{"formula": "CaCo₂Si₂", "sg": "No. 139", "xc": "DFT-r2SCAN", "percent change in lattice parameter a per 1% change in volume": 0.24, "% change in c per 1% change in cell volume": 0.51}
{"formula": "Li₃SmSb₂", "sg": "No. 164", "xc": "DFT-r2SCAN", "percent change in lattice parameter a per 1% change in volume": 0.32, "% change in c per 1% change in cell volume": 0.35}
{"formula": "Ba₂ZnO₃", "sg": "No. 15", "xc": "DFT-r2SCAN", "percent change in lattice parameter a per 1% change in volume": 0.52, "percentage b-axis strain at 1% volumetric strain": 0.29, "% change in c per 1% change in cell volume": 0.18}
{"formula": "Be₂Si₂AsP₃", "sg": "No. 5", "xc": "DFT-r2SCAN", "percent change in lattice parameter a per 1% change in volume": 0.33, "percentage b-axis strain at 1% volumetric strain": 0.33, "% change in c per 1% change in cell volume": 0.34}
{"formula": "YNiSi₃", "sg": "No. 65", "xc": "DFT-r2SCAN", "remark": "In frozen waves, with the same functional and other k-points, the mode nearest to the one at 66 cm⁻¹ lies at 78, so that frequency is doubtful", "percent change in lattice parameter a per 1% change in volume": 0.35, "percentage b-axis strain at 1% volumetric strain": 0.23, "% change in c per 1% change in cell volume": 0.42}
{"formula": "Ba₄Ir₃O₁₀", "sg": "No. 14", "xc": "DFT-r2SCAN", "percent change in lattice parameter a per 1% change in volume": 0.29, "percentage b-axis strain at 1% volumetric strain": 0.33, "% change in c per 1% change in cell volume": 0.37}
{"formula": "scandium monogermanide", "sg": "No. 63", "xc": "DFT-r2SCAN", "percent change in lattice parameter a per 1% change in volume": 0.32, "percentage b-axis strain at 1% volumetric strain": 0.34, "% change in c per 1% change in cell volume": 0.34}
{"formula": "LaFe₄Al₈", "sg": "No. 139", "xc": "DFT-r2SCAN", "percent change in lattice parameter a per 1% change in volume": 0.33, "% change in c per 1% change in cell volume": 0.33}
{"formula": "Ni₂ZrSb", "sg": "No. 194", "xc": "DFT-r2SCAN", "percent change in lattice parameter a per 1% change in volume": 0.26, "% change in c per 1% change in cell volume": 0.48}